Computed values

According to MACE-MPA-0 (machine-learned potential), SnGe2SiTe8 (#81) has a volume of the conventional unit cell (12 atoms) of 434.4 Å³.
At the TM level, LaPdGa2Si (#107) shows a unit-cell volume (Z = 2) of 189.0 Å³.
At the PET-OMat-S (machine-learned potential) level, ZnGa2Se4 (Aem2) shows a cell volume V (Z = 4) of 704.4 Å³.
At the MACE-MPA-0 (machine-learned potential) level, SrSnNbTiO6 (#216) shows a unit cell volume of 524.4 Å³ and a number of formula units Z of 4.
At the DFT (r2SCAN) level, AlF3 (Pm-3m) shows a unit-cell volume of 46.48 Å³, a number of formula units Z of 1 and a volume per atom of 11.62 Å³.
At the DFT-LDA level, SrAu2In (#166) shows a cell volume (hexagonal axes) of 284.4 Å³ and a number of atoms in the cell of 12.
At the r2SCAN+rVV10 level, RbAu4TlP2 (#82) shows a unit cell volume of 456.0 Å³ and a number of formula units Z of 2.
At the PET-OMAD-S (machine-learned potential) level, MoWNi8 (#83) shows a conventional cell volume of 112.7 Å³ and a number of formula units Z of 1.